formula & space group & case & theory & remark & valence band maximum below the vacuum level [eV] & expt. \\
\hline
Ba5Ru2O9(O2) & C2/c & (001) surface, ending in half a plane of O over Ba and O, from the bulk band edges & HSE06 hybrid DFT & - & 3.9 & - \\
(21$\bar{1}$)-oriented Y$_5$Gd$_{11}$O$_{24}$ surface & C2 & outermost layer 3 O, subsurface 3 O, 3 O, 3 O and Gd$_5$Y, from the bulk band edges & HSE06 hybrid DFT & - & 6.7 & - \\
(01$\bar{1}$2)-oriented 33R-silicon carbide surface & R3m & outermost layer Si, subsurface C (out of SiC) and Si, from the bulk band edges & r2SCAN meta-GGA & - & 5.8 & SiC (cubic, F-43m): surface ionisation energy = 7 eV (photoemission threshold) \\
Ga3As2Sb & P31m & (10-10) surface, 18.5 Å film & rSCAN & - & 4.9 & - \\
(10$\bar{1}$1)-oriented CaAs$_2$O$_6$ surface & P$\bar{3}$1m & outermost layer O, subsurface O and As, from the bulk band edges & HSE06 hybrid DFT & - & 9.1 & - \\
SbGaSe$_2$Te & Pm & sheet, 2 monolayers & HSE06+D3 & doubtful & 6.0 & - \\
(001)-oriented Co$_2$Ca$_3$O$_6$ surface & C2/c & outermost layer Ca, subsurface O, from the bulk band edges & r2SCAN+U & - & 4.3 & - \\
anti-Ruddlesden-Popper Ba4Sb2O & I4/mmm & (103) surface, ending in half a plane of Ba over Sb, from the bulk band edges & r2SCAN+rVV10 & - & 2.0 & - \\
(100)-oriented ordered LiMg$_{0.5}$Zn$_{0.5}$P surface & P$\bar{4}$m2 & - & r2SCAN meta-GGA & - & 4.2 & - \\
(11$\bar{2}$4)-oriented Ba$_3$BO$_3$P surface & P6$_3$/mmc & outermost layer O, subsurface Ba, from the bulk band edges & r2SCAN meta-GGA & The ionisation energy lies outside the usual range, so it may be wrong & 1.7 & - \\
(010)-oriented Al$_4$SiO$_8$ surface & C2/m & outermost layer Al$_4$SiO$_8$, subsurface Al$_4$SiO$_8$, from the bulk band edges & r2SCAN meta-GGA & - & 6.6 & - \\
(01$\bar{1}$2)-oriented WHfNa$_2$O$_6$ surface & R$\bar{3}$ & - & r2SCAN meta-GGA & - & 5.4 & - \\
(100)-oriented B2 barium telluride surface & - & outermost layer a half layer of Te, subsurface Ba, from the bulk band edges & r2SCAN+rVV10 & - & 5.8 & BaTe (cubic, Fm-3m): surface ionisation energy = 4.8 eV (298 K, photoelectric threshold) \\
(001)-oriented ReNaF$_6$ surface & Fm$\bar{3}$m & 8.4 Å slab & HSE06 hybrid DFT & - & 7.6 & - \\
Ag3PO4 & I-42m & (112) surface, ending in O over Ag3P, from the bulk band edges & HSE06 hybrid DFT & - & 7.3 & - \\
ordered In$_{0.5}$Al$_{0.5}$S$_{0.75}$Se$_{0.25}$ & - & sheet & PBEsol+D3 & - & 6.1 & - \\
(100)-oriented CdNa$_2$GeO$_4$ surface & I$\bar{4}$ & 10.3 Å slab & HSE06 hybrid DFT & - & 7.2 & - \\
(110)-oriented CaP$_2$O$_6$N$_2$H$_6$ surface & P2$_1$/c & - & r2SCAN+rVV10 & - & 6.4 & - \\
(110)-oriented beryllium hydride surface & I$\bar{4}$2d & 13.9 Å slab & HSE06 hybrid DFT & - & 8.5 & - \\
2H-SnS2 & P-3m1 & (0001) surface, ending in S over Sn, from the bulk band edges & r2SCAN+rVV10 & - & 7.0 & SnS2 (P-3m1): surface ionisation energy = 6.44 eV (single crystal, 300 K, slight surface contamination, possible band bending, XPS) \\
(110)-oriented WSc$_3$O$_7$ surface & C222$_1$ & outermost layer a half layer of O, subsurface 2 O and 2 Sc, from the bulk band edges & r2SCAN+U & - & 5.4 & - \\
(010)-oriented GaYCa$_2$Te$_5$ surface & Cmc2$_1$ & outermost layer Te, subsurface Te, from the bulk band edges & HSE06 hybrid DFT & - & 6.0 & - \\
HoWB4 & Pbam & (211) surface, ending in HoWB4 over HoWB4, from the bulk band edges & r2SCAN meta-GGA & 4f levels left out & 4.3 & - \\
(100)-oriented cesium europium bromide surface & Pnma & outermost layer 2 Br, subsurface Cs, from the bulk band edges & HSE06 hybrid DFT & - & 5.5 & - \\